- InGa2AlSb4 (Pm): DFT (PBEsol) conventional cell volume 241.3 Å³, number of formula units Z 1
- Ruddlesden-Popper ZrSr2O4 (No. 139): rigid-ion Morse (force field) cell volume 221.7 Å³, number of atoms in the cell 14, volume per atom 15.84 Å³
- ThHg2Rb2I6 (No. 12): r2SCAN+rVV10 cell volume (22 atoms) 1018 Å³
- GaScSi2O7 (No. 5): r2SCAN meta-GGA unit cell volume (Z = 2) 239.3 Å³
- GaTl3Sr2P4 (No. 8): DFT (PBEsol) (remark: doubtful: it relaxed to a cell whose proportions differ from the given one's by over 8%) volume of the conventional unit cell (Z = 2) 513.8 Å³, volume per atom 25.69 Å³
- CdMgSe2 (No. 115): r2SCAN meta-GGA conventional cell volume 110.1 Å³, number of formula units Z 1
- Nb3Ag (P4/nmm): HSE12 volume of the conventional unit cell 142.2 Å³, number of formula units Z 2, volume per atom 17.77 Å³
- Pb2SrBaTe4 (No. 10): PET-MAD-S 1.6 (machine-learned potential) unit cell volume (8 atoms) 300.9 Å³, volume per atom 37.61 Å³